SevenNet-0 (machine-learned potential) run on intermetallic Zr₂Ag₃ in I4/mmm, no. 139 finished: volume = 19.9 Å³ per atom
r²SCAN+rVV10 run on RbTbTe₄ (rubidium terbium telluride) in P4/nbm, no. 125 finished: valence-band hole effective mass within the ab plane = 0.26 m0, hole effective mass along c = 39 m0